Calculated properties

r²SCAN run on Fe4HfSi2 [No. 58] finished: plasma frequency ω_p = 1.78 eV, rms electron group velocity at E_F = 1.84 ×10⁵ m/s, figure of merit ρ_0λ = 31.5 ×10⁻¹⁶ Ω m², lowest free-carrier plasma energy = 1.25 eV, highest plasma frequency ω_p in any direction = 2.06 eV, figure of merit ρλ along the optimal transport axis = 24.2 ×10⁻¹⁶ Ω m²
r²SCAN+rVV10 with HSE06 band edges run on cubic SrMg(110)/trigonal GeO2(10-11) (remark: this method failed a lab check: a barrier's change between two metals on one substrate) finished: electron barrier height = 0.18 eV, hole barrier height = 5.25 eV
r²SCAN run on AlCo6Si [No. 123] finished: reflectivity for light of wavelength 450 nm = 48 %, reflectivity for light of wavelength 550 nm = 67 %, reflectivity for light of wavelength 633 nm = 64 %, reflectivity for light of wavelength 650 nm = 63 %
r²SCAN+rVV10 with HSE06 band edges run on HfO2(001) [Pbca]/cubic Bi12SiO20(100) finished: valence band discontinuity ΔE_v (positive if higher in HfO2) = -1.28 eV
r²SCAN run on PdPt9Ta2 [No. 123] finished: electronic DOS at the Fermi energy = 0.58 per eV per atom
r²SCAN run on CoGa/Ga2AsSb(110) finished: specific interfacial energy = 0.83 J/m2
r²SCAN run on Al2C2Ca [No. 164] finished: magnetic moment = 0.00 Bohr magnetons per atom
HSE06 run on PbSnTe2 [No. 160], (01-18) face, Te-terminated, with Sn beneath, from the bulk band edges finished: E_vac − E_CBM = 4.10 eV